crystal; space group; system; method; remark; result; lab value
W2InKO8; P-3m1; -; HSE06+BSE; -; "binding energy Eb of the lowest-energy direct exciton 2.307 eV; excitation energy of the lowest-lying bright excitonic state 4.119 eV; n at 589 nm including e–h interaction 1.805"; -
CsBrF2; R-3m; -; HSE06+BSE; -; "binding energy Eb of the lowest-energy direct exciton 4.131 eV; excitation energy of the lowest-lying bright excitonic state 2.850 eV"; -
MoInO4F; C2/m; -1.5% uniaxial strain along [001]; HSE06+BSE; -; "binding energy Eb of the lowest-energy direct exciton 2.171 eV; excitation energy of the lowest-lying bright excitonic state 3.863 eV; n at 589 nm including e–h interaction 1.826"; -
RbCsP2F8; C2; -; HSE06+BSE; -; "binding energy Eb of the lowest-energy direct exciton 2.141 eV; excitation energy of the lowest-lying bright excitonic state 3.916 eV; n at 589 nm including e–h interaction 1.574"; -
BaTiO3; R-3; -; G0W0+BSE; -; "binding energy Eb of the lowest-energy direct exciton 1.023 eV; excitation energy of the lowest-lying bright excitonic state 4.574 eV; n at 589 nm including e–h interaction 2.196"; BaTiO3 (cubic): refractive index 2.42 (at 633 nm, above Curie temperature)
TiGeO4; I-4m2; -; HSE06+BSE; -; "binding energy Eb of the lowest-energy direct exciton 0.446 eV; excitation energy of the lowest-lying bright excitonic state 3.846 eV; n at 589 nm including e–h interaction 2.333"; -
PF5; P63/mmc; at 1 GPa; HSE06+BSE; -; "binding energy Eb of the lowest-energy direct exciton 3.658 eV; excitation energy of the lowest-lying bright excitonic state 7.384 eV; n at 589 nm including e–h interaction 1.405"; -
ZrSi2O6; P-31m; -; G0W0+BSE; -; "binding energy Eb of the lowest-energy direct exciton 0.773 eV; n at 589 nm including e–h interaction 2.002"; -
YSc3O6; R-3; -; HSE06+BSE; -; "binding energy Eb of the lowest-energy direct exciton 0.670 eV; excitation energy of the lowest-lying bright excitonic state 5.257 eV; n at 589 nm including e–h interaction 2.125"; -
HgB2C8N8; P-3m1; +3% biaxial strain in the (0001) plane; HSE06+BSE; -; "binding energy Eb of the lowest-energy direct exciton 2.182 eV; excitation energy of the lowest-lying bright excitonic state 5.495 eV; n at 589 nm including e–h interaction 1.621"; -
scheelite-type WBaO4; -; -1% biaxial strain in the (100) plane; HSE06+BSE; -; "binding energy Eb of the lowest-energy direct exciton 2.027 eV; excitation energy of the lowest-lying bright excitonic state 4.660 eV; n at 589 nm including e–h interaction 1.925"; unstrained WBaO4 (tetragonal, I41/a): refractive index 1.84 (at 1064 nm)
In2YRbF6; R3; -; HSE06+BSE; -; "binding energy Eb of the lowest-energy direct exciton 0.758 eV; excitation energy of the lowest-lying bright excitonic state 3.512 eV; n at 589 nm including e–h interaction 1.966"; -
Au2N2C2SO; Pm; -; HSE06+BSE; -; binding energy Eb of the lowest-energy direct exciton 1.201 eV; -
WAlLuO6; P312; on the lattice of LaAlWO6; HSE06+BSE; doubtful; "binding energy Eb of the lowest-energy direct exciton 1.042 eV; excitation energy of the lowest-lying bright excitonic state 3.758 eV; n at 589 nm including e–h interaction 2.220"; -
CdCN2; R-3m; +1.6% biaxial strain in the (11-20) plane, other dimensions held; HSE06+BSE; -; "binding energy Eb of the lowest-energy direct exciton 0.425 eV; n at 589 nm including e–h interaction 2.147"; -
WMoGa2O8F2; P-4m2; -; HSE06+BSE; -; "binding energy Eb of the lowest-energy direct exciton 1.701 eV; n at 589 nm including e–h interaction 1.900"; -